Simulation summary

| Crystal | Theory | Remark | Result | experiment |
|---|---|---|---|---|
| P-3m1 SrZn2P2(0001) on Fm-3m CaO(100) | r²SCAN+rVV10 | - | work of separation 0.969 J/m²; shortest distance across 2.09 Å; interface dipole 2.06 eV | - |
| I-42d ZnSnP2(110) on Amm2 BaTiO3(010) | r²SCAN+rVV10 | - | work of separation 1.14 J/m²; shortest distance across 2.08 Å; interface dipole 1.84 eV | - |
| Ni(111) on ZrO2(100) (polar orthorhombic hafnia structure) | r²SCAN+rVV10 | this method failed a lab check: a work of adhesion's change between two substrates | work of separation 1.47 J/m²; work of adhesion (at most twice the metal's surface energy) 1.47 J/m²; contact angle 114 degrees | Ni on ZrO2: work of adhesion 0.9 J/m² (liquid metal) |
| Al2O3(01-12) [R-3c]/KO(111) [Cmce], coincidence cell 2 | r²SCAN+rVV10 | - | work of separation 0.523 J/m²; shortest distance across 1.83 Å; interface dipole 2.31 eV | - |
| F-43m SiC(110) on R-3 BiI3(01-12) | r²SCAN+rVV10 | - | work of separation 0.73 J/m²; shortest distance across 2.21 Å; interface dipole -0.22 eV | - |
| TaN(100) [Fm-3m]/Ba2ZrO4(001) [I4/mmm] | r²SCAN+rVV10 | this method failed a lab check: work of separation | work of separation 0.731 J/m² | - |
| Rh(110) [Fm-3m]/CdZnTe2(100) [P-4m2] [zincblende (110)] | r²SCAN+rVV10 | this method failed a lab check: work of separation | work of separation 2.47 J/m² | - |
| Im-3m Nb(100) on P63mc GaN(10-10) | r²SCAN+rVV10 | this method failed a lab check: work of separation | work of separation 2.99 J/m² | - |
| Ta(110) [Im-3m]/GeS(100) [Pnma], coincidence cell 2 | r²SCAN+rVV10 | this method failed a lab check: work of separation | work of separation 3.01 J/m² | - |
| CuGaSe2(110) [I-42d]/SiGe(110) [F-43m] | r²SCAN+rVV10 | - | work of separation 1.83 J/m²; shortest distance across 2.31 Å | - |
| Zr2InN(0001) [P6_3/mmc]/Ni2Si(001) [Pnma] | r²SCAN+rVV10 | - | work of separation 4.74 J/m²; shortest distance across 2.47 Å; contact potential -0.09 eV | - |
| I-42d AgInSe2(110) on I-42d AgInS2(110), fit 2 | r²SCAN+rVV10 | - | work of separation 1.01 J/m²; shortest distance across 2.48 Å; interface dipole 0.04 eV | - |